DFT results

| Crystal | Space group | Case | Theory | Remark | Result |
|---|---|---|---|---|---|
| ZnSe | F-43m | N migration by the interstitial mechanism, zinc-blende, charge +1, unpaired electrons: 2 | HSE06 | If the spin changes on the way, to 0 unpaired electrons, the barrier in r2SCAN could be as low as 0.99 eV; If the spin changes on the way, to 0 unpaired electrons, the barrier in HSE06 could be as low as 1.06 eV; In r2SCAN, in the smaller cell, this record's own spin lies at only 0.99 eV at the highest saddle of the path with 0 unpaired electrons | migration barrier in all three dimensions 1.35 eV |
| hexagonal La₂O₃ | - | Siᵢ migration, q=0 | r2SCAN | - | (0 0 1) in-plane migration barrier 0.98 eV; three-dimensional diffusion barrier (upper limit) 1.48 eV |
| Al2O3 | C2/m | Mg migration by the vacancy mechanism, θ-phase, on Al's site, paired with a vacancy of Al, charge -4 | HSE06 | - | barrier to migration in the [0 1 0] direction 2.59 eV; highest saddle-point energy for solute jumps 2.42 eV |
| tetragonal SnO | - | Siᵢ migration, q=0 | r2SCAN | In r2SCAN a form with the displaced host atom further from the guest, or the host further rearranged, lies up to 0.2 eV below the lowest compact form; In r2SCAN, at the lowest form, the triplet lies only +0.07 eV from the closed shell before it relaxes, and no path was calculated in it | (0 0 1) in-plane migration barrier 1.90 eV |
| Y2O3 | Ia-3 | Ni migration by the interstitial mechanism, bixbyite, charge +2, unpaired electrons: 2 | HSE06 | - | migration barrier in all three dimensions 1.23 eV |
| bixbyite Sc₂O₃ | - | O-vacancy-assisted migration of O-site Cl, q=+3 | HSE06 | - | migration barrier in all three dimensions 2.05 eV; highest saddle-point energy for solute jumps 2.08 eV |
| chalcopyrite AgAlSe₂ | - | Agᵢ migration, ion charge: 1, path: the easiest | HSE06 on a learned potential's paths | - | Em 0.03 eV |
| trigonal BaRu₂O₆ | P-31m | vacancy-mediated Ba self-diffusion, ion charge: 2, path: the easiest | r2SCAN on a learned potential's paths | - | Em 2.15 eV |
| GaN | - | Inᵢ migration, q=+1 | RPA+ on r2SCAN's orbitals | In r2SCAN a form with the displaced host atom further from the guest, or the host further rearranged, lies up to 0.2 eV below the lowest compact form; this method missed its lab check | activation energy for migration in the (0 0 1) plane 1.52 eV |
| AlAs | - | Sᵢ migration, q=-2 | r2SCAN | - | migration barrier in all three dimensions 1.48 eV |
| cubic Sc₃SnC | Pm-3m | Scᵢ migration, path: the easiest | r2SCAN on a learned potential's paths | - | Em 0.54 eV |
| HfO2 | - | Sc migration by the vacancy mechanism, monoclinic, on Hf's site, paired with a vacancy of Hf, charge -5 | RPA+ on r2SCAN's orbitals | The guest and the vacancy have formal charges of one sign, so they may repel, and be kept together only by the definition; this method missed its lab check | ΔEm ([0 0 1] direction) 2.40 eV |